Computed values

Al2TeS5 (P1)
functional: r²SCAN+rVV10
net moment: 0.00 μB/formula unit

perovskite RbCaH3
functional: r²SCAN+rVV10
net moment: 0.00 μB/formula unit

CuV3O8 (C2/m)
functional: r²SCAN+D3(BJ)
remark: doubtful: the result may have an error that comes from the set-up or the analysis; other calculations of this phase find no net moment
net moment: 1.89 μB/formula unit

TiTa4B10 (C2/m)
functional: r2SCAN meta-GGA
net moment: 0.00 μB/formula unit

Sr4Sm4Ga3AlO16 (C2)
functional: r2SCAN meta-GGA
remark: 4f moments left out
net moment: 0.00 μB/formula unit

Cu3SiO4 (C2)
functional: HSE06 hybrid DFT
net moment: 0.00 μB/formula unit

1T-MnS2
functional: r2SCAN meta-GGA
remark: the magnetic order is undecided
net moment: 3.0 μB/formula unit

Y3Pd7Au2 (Cmmm)
functional: r2SCAN meta-GGA
net moment: 0.00 μB/formula unit

Li11MgFe12Se12S12 (C2)
functional: r²SCAN+rVV10
net moment: 0.69 μB/formula unit

cubic perovskite TlMnCl3 (Pm-3m)
functional: HSE06 hybrid DFT
net moment: 0.00 μB/formula unit

Co3CuAl3 (R3m)
functional: r2SCAN meta-GGA
remark: another spin order may be lower
net moment: 5.38 μB/formula unit

BaCoFeF7 (C2)
functional: r2SCAN meta-GGA
net moment: 0.00 μB/formula unit